Calculated properties

r²SCAN+rVV10 predicts that orthorhombic La₂AuAs [Cmcm] (remark: metallic, and in good metals electrons carry most of the heat) has a bulk over shear modulus of 2.78, a longitudinal sound speed of 3.55 km/s, a transverse sound speed of 1.75 km/s, a mean sound speed of 1.97 km/s, a Debye temperature of 191 K and a minimum lattice thermal conductivity of 0.42 W/(m K).
DFT-r2SCAN gives orthorhombic CaNiC₂ [Amm2] a bulk over shear modulus of 1.51, a longitudinal sound speed of 7.44 km/s, a transverse sound speed of 4.42 km/s, a mean sound speed of 4.89 km/s, a Debye temperature of 628 K and a minimum lattice thermal conductivity of 1.7 W/(m K).
DFT-r2SCAN gives monoclinic Mg₃Pd₄Al₇ [C2/m] (remark: metallic, and in good metals electrons carry most of the heat) a bulk over shear modulus of 4.07, a longitudinal sound speed of 5.26 km/s, a transverse sound speed of 2.26 km/s, a mean sound speed of 2.56 km/s, a Debye temperature of 296 K and a minimum lattice thermal conductivity of 0.82 W/(m K).
r²SCAN+rVV10 predicts that orthorhombic CaGa₄Se₇ [Pmn2₁] has a bulk over shear modulus of 1.59, a longitudinal sound speed of 3.10 km/s, a transverse sound speed of 1.81 km/s, a mean sound speed of 2.01 km/s, a Debye temperature of 200 K and a minimum lattice thermal conductivity of 0.42 W/(m K).
r²SCAN+rVV10 gives C8H4N8 [P21] a bulk over shear modulus of 2.20, a longitudinal sound speed of 3.66 km/s, a transverse sound speed of 1.95 km/s, a mean sound speed of 2.18 km/s, a Debye temperature of 294 K and a minimum lattice thermal conductivity of 0.87 W/(m K).
DFT-r2SCAN predicts that rhombohedral CuHPO₄ [R-3] has a bulk over shear modulus of 1.48, a longitudinal sound speed of 5.13 km/s, a transverse sound speed of 3.06 km/s, a mean sound speed of 3.38 km/s, a Debye temperature of 443 K and a minimum lattice thermal conductivity of 1.2 W/(m K).
r²SCAN+rVV10 gives tetragonal BaZnTiSe₄ [P4/nbm] a bulk over shear modulus of 1.80, a longitudinal sound speed of 3.45 km/s, a transverse sound speed of 1.95 km/s, a mean sound speed of 2.17 km/s, a Debye temperature of 210 K and a minimum lattice thermal conductivity of 0.43 W/(m K).
r²SCAN+U gives orthorhombic MgZnMnO₄ [Imma] a bulk over shear modulus of 2.10, a longitudinal sound speed of 7.54 km/s, a transverse sound speed of 4.07 km/s, a mean sound speed of 4.54 km/s, a Debye temperature of 624 K and a minimum lattice thermal conductivity of 1.9 W/(m K).
DFT-r2SCAN gives Pd3AuO6 [Cmmm] (remark: metallic, and in good metals electrons carry most of the heat) a bulk over shear modulus of 3.58, a longitudinal sound speed of 5.41 km/s, a transverse sound speed of 2.44 km/s, a mean sound speed of 2.75 km/s, a Debye temperature of 361 K and a minimum lattice thermal conductivity of 1.1 W/(m K).
DFT-r2SCAN gives rhombohedral Y₆SeO₁₂ [R-3] a bulk over shear modulus of 2.10, a longitudinal sound speed of 6.91 km/s, a transverse sound speed of 3.73 km/s, a mean sound speed of 4.16 km/s, a Debye temperature of 525 K and a minimum lattice thermal conductivity of 1.4 W/(m K).
DFT-r2SCAN gives YCuOTe [P4/nmm] a bulk over shear modulus of 2.62, a longitudinal sound speed of 4.32 km/s, a transverse sound speed of 2.17 km/s, a mean sound speed of 2.44 km/s, a Debye temperature of 274 K and a minimum lattice thermal conductivity of 0.69 W/(m K).
DFT-r2SCAN gives tetragonal MgMo₂Si₂ [P4/mbm] (remark: metallic, and in good metals electrons carry most of the heat) a bulk over shear modulus of 1.51, a longitudinal sound speed of 7.48 km/s, a transverse sound speed of 4.44 km/s, a mean sound speed of 4.92 km/s, a Debye temperature of 600 K and a minimum lattice thermal conductivity of 1.5 W/(m K).